DFT results

1. Y₄AsS₃ in I4/mmm, No. 139: anisotropic Eliashberg theory in PBEsol anisotropic Eliashberg Tc 0.9 K
2. Tl₃Sb in R-3c, No. 167: anisotropic Eliashberg theory in PBEsol anisotropic Eliashberg Tc 2.9 K
3. L21 InCu₂Sc: anisotropic Eliashberg theory in PBEsol anisotropic Eliashberg Tc 0.0 K
4. SnRh₂Ca in Fm-3m, No. 225: anisotropic Eliashberg theory in PBEsol anisotropic Eliashberg Tc 0.0 K